At the PET-OMAD-S (machine-learned potential) level, HfAu₂Zn in Fm-3m shows a volume of the conventional unit cell (Z = 4) of 273.6 Å³.